{"compound": "ZrTiN2", "space_group": "P4/mmm", "method": "r²SCAN", "cell volume V [Å³]": 43.68, "number of formula units Z": 1, "volume per atom [Å³]": 10.92}
{"compound": "Cs2Li7Sb3", "space_group": "R3m", "method": "r2SCAN+rVV10", "cell volume V (hexagonal axes, Z = 3) [Å³]": 975.6}
{"compound": "MgCu2SnOSe3", "space_group": "Cm", "method": "MACE-MPA-0 (machine-learned potential)", "cell volume V (Z = 2) [Å³]": 339.6}
{"compound": "Li4YTaO6", "space_group": "C2", "method": "GGA-PBE", "cell volume V (24 atoms) [Å³]": 251.4}
{"compound": "Cd2ZnTe3", "space_group": "C2", "method": "Stillinger-Weber (force field)", "cell volume V (Z = 4) [Å³]": 768.2, "volume per atom [Å³]": 32.01}
{"compound": "ZnAlAsS", "space_group": "R3m", "method": "r²SCAN", "cell volume V (hexagonal axes, 12 atoms) [Å³]": 255.4, "volume per atom [Å³]": 21.28}
{"compound": "cubic InP", "space_group": "F-43m", "method": "AM05", "cell volume V (8 atoms) [Å³]": 204.0}
{"compound": "Na3AsS4", "space_group": "I-43m", "method": "r²SCAN", "cell volume V (Z = 2) [Å³]": 349.6}
{"compound": "V2WSi6", "space_group": "C222", "method": "GGA-PBEsol", "cell volume V [Å³]": 229.8, "number of atoms in the cell": 18}
{"compound": "Ca2InTaO6", "space_group": "P21/c", "method": "r²SCAN", "cell volume V [Å³]": 249.6, "number of formula units Z": 2}
{"compound": "AuGaS2", "space_group": "I-42m", "method": "rVV10", "cell volume V (16 atoms) [Å³]": 391.3}
{"compound": "In4AlP3Sb2", "space_group": "Imm2", "method": "HSE", "cell volume V (20 atoms) [Å³]": 560.0}
{"compound": "RbPb2ClF4", "space_group": "P4mm", "method": "HSEsol", "cell volume V [Å³]": 163.0, "number of atoms in the cell": 8}
{"compound": "ThCo2Ge2", "space_group": "I4/mmm", "method": "r²SCAN", "cell volume V (Z = 2) [Å³]": 166.8}
{"compound": "BeNi2OF4", "space_group": "I4_1/amd", "method": "r2SCAN+U", "cell volume V [Å³]": 353.0, "number of formula units Z": 4, "volume per atom [Å³]": 11.03}
{"compound": "CaY5Sb6", "space_group": "C2/m", "method": "r2SCAN+rVV10", "cell volume V (Z = 2) [Å³]": 717.8, "volume per atom [Å³]": 29.91}
{"compound": "Y3LuNi4Sb4", "space_group": "P-43m", "method": "LDA", "cell volume V (12 atoms) [Å³]": 235.7}
{"compound": "BaRhIrSn2", "space_group": "I-4m2", "method": "GGA-PBEsol", "cell volume V [Å³]": 233.4, "number of formula units Z": 2}
{"compound": "α-quartz GeO2", "method": "LDA", "cell volume V [Å³]": 111.5, "number of atoms in the cell": 9}
{"compound": "CaSnTe2", "space_group": "P4/mmm", "method": "r²SCAN", "cell volume V (4 atoms) [Å³]": 130.8}
{"compound": "YScS2", "space_group": "Cm", "method": "GGA-PBEsol", "cell volume V [Å³]": 151.2, "number of atoms in the cell": 8}
{"compound": "alpha-CoI2", "method": "B3LYP", "remark": "it relaxed far from the starting structure", "cell volume V [Å³]": 148.9, "number of formula units Z": 1}
{"compound": "GaN", "space_group": "P6_3/mmc", "method": "GGA-PBE", "cell volume V [Å³]": 39.87, "number of atoms in the cell": 4, "volume per atom [Å³]": 9.967}
{"compound": "LiZn6Al", "space_group": "Fm-3m", "method": "GGA-PBE", "cell volume V (Z = 4) [Å³]": 481.6}
{"compound": "beta-Sn3N4", "method": "MACE-MPA-0+D3(BJ) (machine-learned potential)", "cell volume V [Å³]": 235.0, "number of formula units Z": 2}
{"compound": "Pd2AgAuZn", "space_group": "Cmcm", "method": "r²SCAN", "cell volume V [Å³]": 309.7, "number of formula units Z": 4}
{"compound": "YRhPdZn", "space_group": "F-43m", "method": "HSE", "cell volume V [Å³]": 273.3, "number of atoms in the cell": 16}
{"compound": "BaAg2ZnGe", "space_group": "Imm2", "method": "r²SCAN", "cell volume V [Å³]": 231.9, "number of atoms in the cell": 10, "volume per atom [Å³]": 23.19}
{"compound": "NaNbO3", "space_group": "R3c", "method": "GGA-PBEsol", "cell volume V (hexagonal axes) [Å³]": 357.9, "number of atoms in the cell": 30}
{"compound": "YMg3NiSi", "space_group": "Cmcm", "method": "GGA-PBE", "cell volume V [Å³]": 474.2, "number of atoms in the cell": 24, "volume per atom [Å³]": 19.76}
{"compound": "COTe", "space_group": "R3m", "method": "r2SCAN+rVV10", "cell volume V (hexagonal axes, 9 atoms) [Å³]": 236.3}
{"compound": "KCmCl4", "space_group": "P-1", "method": "r2SCAN+rVV10", "cell volume V [Å³]": 334.0, "number of atoms in the cell": 12}